With MACE-MPA-0 (machine-learned potential), we obtain for MgYSc2O [P4/mmm] a unit cell volume of 99.55 Å³ and a number of formula units Z of 1.